Computed values

Zn3CuNi2Hf3 in P-62m / r²SCAN / colour parameter L* 80 / CIE a* -1 / CIELAB b* 0.00 / CIE 1976 a,b chroma 1
NaCrSi2O6 in C2/c, at 600 K / r2SCAN+U / lattice component of thermal conductivity (κ_l) 4.7 W/m-K / κ_lat without phonon-isotope scattering 4.7 W/m-K / κ_lat (grain size 100 nm) 3.9 W/m-K / phonon thermal diffusivity 1.4 mm²/s / constant-volume volumetric heat capacity ρc_v 3.43 MJ/(m³ K) / specific-heat-weighted anharmonic phonon linewidth in percent of frequency 2.8
RuGe in Pm-3m / PET-OMat-S (machine-learned potential) (remark: without LO-TO splitting) / maximum zone-center phonon frequency (no LO-TO splitting) 157 cm⁻¹
A15 SnMo3 in Pm-3n, Zr-for-Mo substitution, sublattice concentration 1/24 / PBEsol / density of states within about 0.4 eV of the Fermi energy 0.560 states/eV per atom
PdIr6Cr in P4/mmm / r²SCAN (remark: doubtful) / net spin moment 0.03 Bohr magnetons per atom
PbxMg1−xS (x = 0.491) in Fm-3m, random-alloy phase / HSE06 / calculated E_g 2.04 eV
Hf2CsTe3Se in P21/m, (001) facet / LDA / specific surface energy 0.19 J m-2
NiZr4P6O24 in Pc / r2SCAN+U / number of electrons in occupied 3d states per Ni atom 8.2 / occupied Ni 3d band center relative to the valence band maximum -2.87 eV / number of electrons in occupied 4d states per Zr atom 1.7 / occupied Zr 4d band center relative to the valence band maximum -3.86 eV / number of electrons in occupied 3p states per P atom 1.0 / occupied P 3p band center relative to the valence band maximum -5.02 eV